At the anisotropic Eliashberg theory in r²SCAN level, BaZnIn [Pnma] (spin-orbit: if heavy) shows an anisotropic Migdal–Eliashberg critical temperature T_c (r²SCAN, SOC-corrected where applicable) of 3.3 K. At the anisotropic Eliashberg theory in r²SCAN level, ordered Zr0.75Ti0.25N [R-3m] shows an anisotropic Migdal–Eliashberg critical temperature T_c (r²SCAN, SOC-corrected where applicable) of 13.4 K. At the anisotropic Eliashberg theory in r²SCAN level, Pr12Ni6Zn [Im-3] shows an anisotropic Migdal–Eliashberg critical temperature T_c (r²SCAN, SOC-corrected where applicable) of 1.7 K. At the anisotropic Eliashberg theory in r²SCAN level, Nb4AlC2 [Cmcm] shows an anisotropic Migdal–Eliashberg critical temperature T_c (r²SCAN, SOC-corrected where applicable) of 1.2 K.